{"compound": "BaRu2Ge2", "space_group": "I4/mmm", "method": "r²SCAN", "cell volume V [Å³]": 213.0, "number of formula units Z": 2}
{"compound": "Al8P3As2Sb3", "space_group": "P3m1, trigonal", "method": "PET-MAD-S 1.6 (machine-learned potential)", "cell volume V [Å³]": 389.2, "number of formula units Z": 1}
{"compound": "lead tin sulfide (Pb4Sn3S7)", "space_group": "R3m, rhombohedral", "method": "GGA-PBEsol", "cell volume V (hexagonal axes, Z = 3) [Å³]": 1040}
{"compound": "Hg2SnSiAs4", "space_group": "I-4, tetragonal", "method": "r2SCAN+rVV10", "cell volume V [Å³]": 414.1, "number of atoms in the cell": 16}
{"compound": "magnesium iron fluoride (MgFeF4)", "space_group": "Cmmm, orthorhombic", "method": "PET-OMat-S (machine-learned potential)", "cell volume V [Å³]": 145.0, "number of atoms in the cell": 12}
{"compound": "Pt4GeSi", "space_group": "P-6m2, hexagonal", "method": "PET-OMat-S (machine-learned potential)", "cell volume V [Å³]": 93.57, "number of formula units Z": 1}
{"compound": "LaHBr2", "space_group": "P63/mmc", "method": "r2SCAN+D3(BJ)", "cell volume V (8 atoms) [Å³]": 203.9}
{"compound": "Ba8SrCa3N4Bi4", "space_group": "I4/mmm, tetragonal", "method": "SevenNet-0 (machine-learned potential)", "cell volume V [Å³]": 1298, "number of atoms in the cell": 40, "volume per atom [Å³]": 32.44}
{"compound": "Gd3In5O12", "space_group": "P-6m2", "method": "r²SCAN", "cell volume V (20 atoms) [Å³]": 293.0}
{"compound": "In2SeS", "space_group": "P6_3mc, hexagonal", "method": "PET-OMat-S+D3(BJ) (machine-learned potential)", "cell volume V [Å³]": 223.2, "number of formula units Z": 2, "volume per atom [Å³]": 27.90}
{"compound": "Ba3MgO4", "space_group": "P4/nmm", "method": "r²SCAN", "cell volume V (Z = 4) [Å³]": 582.7}
{"compound": "HfTaTiVSi8", "space_group": "Cm, monoclinic", "method": "GGA-PBEsol", "cell volume V (Z = 2) [Å³]": 344.2}
{"compound": "Ag5Cl3IBr", "space_group": "Imm2, orthorhombic", "method": "PET-OMAD-S (machine-learned potential)", "cell volume V [Å³]": 441.9, "number of formula units Z": 2}
{"compound": "In6Ga4As5P3Sb2", "space_group": "Cm, monoclinic", "method": "r²SCAN", "cell volume V (40 atoms) [Å³]": 1064}
{"compound": "Mn2CrGeSe6", "space_group": "R3, rhombohedral", "method": "r²SCAN", "cell volume V (hexagonal axes) [Å³]": 637.5, "number of atoms in the cell": 30}
{"compound": "TiNbC", "space_group": "P3m1", "method": "PET-OMat-S (machine-learned potential)", "cell volume V (Z = 1) [Å³]": 41.27}